First-principles data

Within DFT-r2SCAN, NaHfRuH6 (space group I-4) is found to have a formation enthalpy of -0.3 eV per atom.
rhombohedral La5Ni4P5 (space group R-3m) was studied in DFT-PBE, where its formation enthalpy equals -1.2 eV per atom.
Within DFT-r2SCAN, monoclinic Ni2TeSe3 (space group P21) is found to have a formation enthalpy of -0.3 eV per atom.
Within r²SCAN+U, rhombohedral Cs3MnCrO8 (space group R3m) is found to have a formation enthalpy of -1.8 eV per atom.
Within r²SCAN+rVV10, Eu2PO3N (space group P21/m) is found to have a formation enthalpy of -2.6 eV per atom.
trigonal HfMoCO (space group P3m1) was studied in DFT-r2SCAN, where its formation enthalpy equals -1.1 eV per atom.
orthorhombic CNCl (space group Pmmn) was studied in r²SCAN+rVV10, where its formation enthalpy equals 0.3 eV per atom.
trigonal Lu2CI2 (space group P-3m1) was studied in r²SCAN+rVV10, where its formation enthalpy equals -1.2 eV per atom.
tetragonal MnRu3Sn6 (space group P-4c2) was studied in DFT-PBE, where its formation enthalpy equals 0.0 eV per atom.
Pd3Ga (space group P63/mmc) was studied in DFT-PBE, where its formation enthalpy equals -0.4 eV per atom.
Within DFT-PBE, RbGd2F7 (space group C2/m) is found to have a formation enthalpy of -3.8 eV per atom.
Within r²SCAN+rVV10, CsSb3Te2 (space group Cm) is found to have a formation enthalpy of -0.3 eV per atom.
WRu2B5 (space group P-6m2) was studied in DFT-r2SCAN, where its formation enthalpy equals -0.3 eV per atom.
orthorhombic Sm(OH)F2·H2O (space group Amm2) was studied in vdW-DF-cx, where its formation enthalpy equals -2.3 eV per atom.
H-phase Ti2AlN was studied in r²SCAN+rVV10, where its formation enthalpy equals -1.3 eV per atom.
Within r²SCANh, monoclinic KMnO2 (space group C2/m) is found to have a formation enthalpy of -2.0 eV per atom.
monoclinic Th2Ir4B4C2H (space group C2) (no spin) was studied in DFT-r2SCAN, where its formation enthalpy equals -0.6 eV per atom.
Within rev-vdW-DF2, TlIrO3 (space group R-3) is found to have a formation enthalpy of -0.8 eV per atom.
monoclinic Ta3SbS4Cl2 (space group C2/m) was studied in optB86b-vdW, where its formation enthalpy equals -1.1 eV per atom.
L12 ThIn3 was studied in DFT-r2SCAN, where its formation enthalpy equals -0.5 eV per atom.
Within DFT-r2SCAN, monoclinic Sr2YAgSe4 (space group C2/m) is found to have a formation enthalpy of -1.9 eV per atom.
triclinic SrFe(SO4)2 (space group P-1) was studied in r²SCAN+U, where its formation enthalpy equals -2.1 eV per atom.
Cs4MnSeCl4 (space group P-4m2) was studied in r²SCAN+rVV10, where its formation enthalpy equals -2.0 eV per atom.
tetragonal BaCaHg (space group I4mm) was studied in DFT-PBEsol, where its formation enthalpy equals -0.4 eV per atom.